## Ni3Co (space group P63/mmc), -2.4% (0001) biaxial strain
PBEsol+DMFT results
electronic heat capacity coefficient γ: 84.08 mJ/(mol K²)

## Pd2SnS12 (space group P1)
r2SCAN+rVV10, harmonic, at constant volume results
harmonic heat capacity at 298 K by r2SCAN: 328 J/(mol K)